Calculated properties

Compound, Symmetry, Case, Method, Result
Ge-I, -, defect pair of Si on a lattice site and As on a lattice site, hybrid DFT (HSE06), "pairing energy (positive means attraction) for p-type limit, EF = Ev -0.01 eV; pairing energy (positive means attraction) for EF = Ev + Eg/2 -0.01 eV; pairing energy (positive means attraction) for n-type limit, EF = Ec -0.01 eV; pairing energy (positive means attraction) for neutral defects -0.01 eV"
MnAl2Si, "P63/mmc, No. 194", "(10-11)-oriented surface, Al-terminated, with AlSi beneath", DFT (r2SCAN), displacement of surface aluminum atoms away from the middle of the slab -0.05 Å